{"formula": "Mg2NF", "sg": "I41/amd", "xc": "r2SCAN", "electron DOS mass mde [m_e]": 0.31, "Nc at 300 K [cm⁻³]": 4.4e+18, "energy distance from the lowest conduction band to the next [eV]": 4.32, "hole mass [m_e]": 1.8, "effective hole mass for density of states calculations [m_e]": 5.9, "effective valence band density of states (300 K) [cm⁻³]": 3.6e+20}